DFT results

VSnMnF$_6$ (space group #163) | r2SCAN+U | mean spins with what they induce (Mn): 5 μB | mean spins with what they induce (V): 3 μB
BaFe$_2$O$_7$B$_2$ (space group #155) | r2SCAN+U | electron mass (in the ab plane): 20 m_e
TlFr$_2$F$_5$ (space group #123) | r2SCAN | mean electron effective mass: 0.83 m_e
C$_6$H$_8$O$_4$ (space group #2) | r2SCAN+rVV10 | gap slope with pressure: -113 meV/GPa | theoretical gap slope with log volume: 1.59 eV | theoretical least direct gap slope with log volume: 1.59 eV | hydrostatic bulk modulus: 14.1 GPa
Pt$_3$Ni$_2$O$_8$ (space group #12) | r2SCAN+U | formation energy: -0.83 eV/atom
SrMgNiGa (space group R3m) | r2SCAN | states at the Fermi level: 0.51 per eV per atom
amorphous Ge26Sn5Se69 | r2SCAN with HSE06's shift (remark: a learned potential made the glass; this method failed a lab check: Tauc gap, between like materials) | theoretical Tauc gap: 1.610 eV
Tl2AgI3 (space group R-3) | r2SCAN+rVV10 | vibrational free energy (50 K): 7 meV/atom | vibrational free energy (100 K): -7 meV/atom | vibrational free energy (200 K): -52 meV/atom | vibrational free energy (298 K): -109 meV/atom | vibrational free energy (600 K): -328 meV/atom | vibrational free energy (1000 K): -678 meV/atom